DFT results

| crystal | symmetry | method | remark | result |
|---|---|---|---|---|
| monoclinic CdZn2O3 | No. 8 | PBEsol | - | unit-cell volume 315.5 Å³; number of atoms in the cell 24; volume per atom 13.14 Å³ |
| orthorhombic Rb2C2 (rubidium acetylide) | No. 62 | r²SCAN | - | unit-cell volume 433.9 Å³; number of atoms in the cell 16 |
| CoTe | P63/mmc | MS-PBEl | - | unit-cell volume (Z = 2) 67.43 Å³ |
| monoclinic CuGeO3 (copper germanate) | No. 12 | rVV10 | not the ground state | unit-cell volume 237.5 Å³; number of atoms in the cell 20 |